DFT results

Crystal & Space group & Case & Functional & Remark & Result \\
\hline
Mg$_{2}$Rh$_{2}$B & Cmmm, orthorhombic & - & r2SCAN & - & first-neighbor distance r(Rh–B) 2.04 Å; first-neighbor distance r(Mg–B) 2.39 Å \\
Ba$_{4}$In$_{5}$Bi$_{6}$ & Cmc2$_{1}$, orthorhombic & - & r²SCAN+rVV10 & - & mean Bader atomic volume of barium 30.8 Å^3; mean Bader atomic volume of indium 31.2 Å^3; mean Bader atomic volume of bismuth 44.7 Å^3 \\
HfCuSiP & P4/nmm & - & r2SCAN & - & formation enthalpy -0.71 eV atom⁻¹ \\
Ta$_{3}$Ga & Pm$\bar{3}$n, cubic & - & PBEsol & - & density of states within about 0.2 eV of the Fermi energy 1.335 states/eV per atom \\
Ta$_{4}$FeNi & P4/mcc, tetragonal & - & r²SCAN + spin-orbit coupling & - & MAE/V -5.07 MJ/m³; magnetocrystalline energy -3.0 meV per magnetic atom; net spin magnetization 0.10 T \\
amorphous Sr0.8Zr0.2O1.2 on GaN & - & - & dielectric-dependent PBE0 & a learned potential made the glass & theoretical band gap of the dielectric 4.794 eV \\
Y$_{5}$ScN$_{6}$ & C2/m, monoclinic & - & r²SCAN + spin-orbit coupling & The undoped crystal's own electrons and holes change the coefficient by 10 μV/K or more up to 10¹⁸ per cm³ at 600 K and up to 10¹⁹ at 900 K, and the second set's often at heavier doping and lower temperature too. Those values, of which some even have their sign reversed, hang on the gap, and on giving electrons and holes the same relaxation time. r2SCAN usually makes a gap too narrow. HSE06 gives these bands a gap of 1.05 eV & intrinsic S at T = 300 K along the principal axis with the smallest σ -374 uV/K; intrinsic S at T = 600 K along the principal axis with the smallest σ -207 uV/K; intrinsic S at T = 900 K along the principal axis with the smallest σ -144 uV/K \\
Au$_{6}$Zn & P4/mmm, tetragonal & - & r2SCAN & - & volume-normalised absorption cross-section of a small spherical particle in water over 400–700 nm 28 μm²/μm³; volume-normalised absorption cross-section of a small spherical particle in water over 700–1350 nm 2.2 μm²/μm³ \\
La$_{3}$ScIn$_{4}$ & P4/mmm, tetragonal & - & r2SCAN & - & bare intraband plasma frequency ħω_p 2.92 eV; minimum unscreened plasma energy over polarizations 1.99 eV; lowest plasmon energy 11.78 eV; plasmonic FOM (−Re ε/Im ε) at 633 nm 0.11; solar absorptance of an opaque sample 40 %; luminous transmittance of a 10 nm thick film 22 % \\
K1 Se4 Tl2 U1 & P2/m, monoclinic & - & r²SCAN+rVV10 & - & first-neighbor distance r(U–Se) 2.67 Å; first-neighbor distance r(Tl–Se) 3.15 Å; first-neighbor distance r(K–Se) 3.17 Å \\
La$_{5}$AgTe$_{4}$ & Immm, orthorhombic & - & r²SCAN+rVV10 & - & mean Bader charge on silver atoms -1.61 e; mean Bader charge on lanthanum atoms 1.49 e; mean Bader charge on tellurium atoms -1.45 e \\
Rb3TlCl4 & I4/mmm & +1.5% biaxial strain in the (100) plane & r2SCAN & - & one-third of the trace of the high-frequency dielectric tensor 2.609; directionally averaged long-wavelength refractive index 1.615 \\